Computed values

Formula; Space group; System; Method; Remark; Result
defect chalcopyrite zinc indium selenide; -; at 600 K; r2SCAN+rVV10; -; "phonon frequency at which cumulative κ_lat reaches 50% of the total 34 cm^-1; phonon frequency at which cumulative κ_lat reaches 90% of the total 65 cm^-1"
NdBi2O4I; P4/mmm; Nd vacancy; r2SCAN with HSE06 band edges; -; "number of unpaired electrons outside 4f shells in charge state -2 1; number of unpaired electrons outside 4f shells in charge state -3 0.00"
Ba1 O3 V1; C2221, no. 20; -; r2SCAN+U; -; Weiss temperature θW 119 K
GaSc3N3As; P3m1; -; PBEsol; -; min. optical phonon freq. at Γ (imag. as negative) 29.50 cm^-1
Ti4CoGe; P4/mcc; -; r2SCAN; -; "imaginary part of the interband dielectric function at 0.5 eV 77; imaginary part of the interband dielectric function at 0.75 eV 49; imaginary part of the interband dielectric function at 1 eV 33; imaginary part of the interband dielectric function at 1.25 eV 31; imaginary part of the interband dielectric function at 1.5 eV 23; imaginary part of the interband dielectric function at 2 eV 20"
niobium triiodide; C2/m, no. 12; -; r2SCAN+rVV10; -; "electron effective mass me* along the b direction 7.1 m₀; electron effective mass along the c axis 8.0 m₀; effective mass of electrons along the crystallographic a axis 16 m₀"
Er1 Ge1 Sn1; Cmcm, no. 63; -; r2SCAN; -; "real part of the dielectric function at 633 nm -2.2; imaginary relative permittivity (2nk) at 633 nm 18"
Mn3 Pd2 V1; Cmmm, no. 65; -; r2SCAN; -; "maximum magnetic moment on an individual atom 3.91 μ_B; saturation magnetic polarisation Js 1.26 T; absolute spin polarisation at the Fermi level 29 %"
aluminum nitride; F-43m, no. 216; -3% uniaxial strain along [110]; r2SCAN; -; "E_strain 10.69 meV atom⁻¹; uniaxial normal stress (compression negative) -11.18 GPa"
Ag1 Br3 I2 Tl4; C2/m, no. 12; -; PBEsol; -; "hole effective mass (harmonic mean over directions) 0.857 m₀; arithmetic mean of the Voigt and Reuss shear moduli 6.59 GPa; Young's modulus (Voigt–Reuss–Hill average) 17.41 GPa; Hill-averaged Poisson ratio 0.321; longitudinal wave velocity of the polycrystalline aggregate 1.908 km s⁻¹"
Au3 P7 Sn1; P21/m, no. 11; -; r2SCAN with spin–orbit coupling; The undoped crystal's own electrons and holes change the coefficient by 10 μV/K or more up to 10¹⁹ per cm³ at 300 K, up to 10²⁰ at 600 K and up to 10²⁰ at 900 K, and the second set's often at heavier doping and lower temperature too. Those values, of which some even have their sign reversed, hang on the gap, and on giving electrons and holes the same relaxation time. r2SCAN usually makes a gap too narrow. HSE06 gives these bands a gap of 0.47 eV; "300 K thermoelectric power (TEP) without doping -53 μV/K; 600 K thermoelectric power (TEP) without doping -29 μV/K; 900 K thermoelectric power (TEP) without doping -21 μV/K"
AlIn3GeO8; Cm; -; MACE-MPA-0+D3(BJ) (machine-learned potential); -; formation enthalpy -2.0 eV/atom